Computed values

crystal & space group & case & functional & maximum S²σ/τ at 600 K for abs(S) ≥ 100 μV/K [×10¹⁰ W/(m K² s)] \\
\hline
La5AgS8 & I-4 & conduction electrons & HSE06+SOC & 9.2 \\